Task: estimate the DFT-PBEsol result for B3 aluminium arsenide.
Answer: unit cell volume (Z = 4) 187.6 Å³ and volume per atom 23.45 Å³